DFT (LDA) predicts that Ge₂NiPtTi₂ in P4̄m2, No. 115 has a volume of the unit cell of 93.29 Å³ and a number of atoms in the cell of 6.